At the PBEsol0 level, GaInAgNaTe₄ in I-4, #82 (remark: doubtful: it includes the strain energy of another functional's geometry) shows an excess enthalpy over a mechanical mixture of I-42m NaAgIn₂Te₄ and I-42m NaAgGa₂Te₄ of -1.816 meV per atom.